1. orthorhombic NiMnNp2S5 (space group Cmc2_1, No. 36), neptunium-237 Mössbauer spectra: DFT (r2SCAN) mean isomer shift against NpAl2 22 mm/s